tetragonal Mg6 Mn1 O8 Zn1 [P4/mmm, tetragonal]; r2SCAN+U; splitting between the top valence band and the next same-spin band: 0.00 eV